We ran r2SCAN meta-GGA on Zr3IrAu2Zn3 (P-62m) and found that its Zr 4d PDOS at EF (states/eV/Zr atom) is 1.00, its Ir 5d PDOS at EF (states/eV/Ir atom) is 0.25, its Au 5d PDOS at EF (states/eV/Au atom) is 0.11 and its Zn 3d PDOS at EF (states/eV/Zn atom) is 0.010.
We ran r²SCAN+rVV10 on La6As3TeS2 (C2/m) and found that its La 5d PDOS at EF (states/eV/La atom) is 0.58, its La 4f PDOS at EF (states/eV/La atom) is 0.10, its As 4s PDOS at EF (states/eV/As atom) is 0.001, its As 4p PDOS at EF (states/eV/As atom) is 0.071, its Te 5s PDOS at EF (states/eV/Te atom) is 0.002 and its Te 5p PDOS at EF (states/eV/Te atom) is 0.070.
When ThCo2SiC (Cmcm) is calculated with r2SCAN meta-GGA, the Th 6d PDOS at EF (states/eV/Th atom) is 0.42, the Th 5f PDOS at EF (states/eV/Th atom) is 0.24, the Co 3d PDOS at EF (states/eV/Co atom) is 0.71, the Si 3p PDOS at EF (states/eV/Si atom) is 0.18 and the C 2p PDOS at EF (states/eV/C atom) is 0.33.
When Ga2Pd3Mg3 (Cmcm) is calculated with r2SCAN meta-GGA, the Pd 4d PDOS at EF (states/eV/Pd atom) is 0.16, the Ga 4s PDOS at EF (states/eV/Ga atom) is 0.087 and the Ga 4p PDOS at EF (states/eV/Ga atom) is 0.51.
When LaPdZnAl2 (Imm2) is calculated with r2SCAN meta-GGA, the La 5d PDOS at EF (states/eV/La atom) is 1.06, the La 4f PDOS at EF (states/eV/La atom) is 0.088, the Pd 4d PDOS at EF (states/eV/Pd atom) is 0.21, the Zn 3d PDOS at EF (states/eV/Zn atom) is 0.012 and the Al 3p PDOS at EF (states/eV/Al atom) is 0.44.
We ran r2SCAN meta-GGA on AuPtTi (P4/nmm) and found that its Ti 3d PDOS at EF (states/eV/Ti atom) is 0.73, its Pt 5d PDOS at EF (states/eV/Pt atom) is 0.12 and its Au 5d PDOS at EF (states/eV/Au atom) is 0.040.
When NiPdTe3 (Cmc21) is calculated with r2SCAN meta-GGA, the Ni 3d PDOS at EF (states/eV/Ni atom) is 0.65, the Pd 4d PDOS at EF (states/eV/Pd atom) is 0.32, the Te 5s PDOS at EF (states/eV/Te atom) is 0.034 and the Te 5p PDOS at EF (states/eV/Te atom) is 0.47.
We ran r2SCAN meta-GGA on TiCuGa (P63/mmc) and found that its Ti 3d PDOS at EF (states/eV/Ti atom) is 1.25, its Cu 3d PDOS at EF (states/eV/Cu atom) is 0.18, its Ga 4s PDOS at EF (states/eV/Ga atom) is 0.012 and its Ga 4p PDOS at EF (states/eV/Ga atom) is 0.26.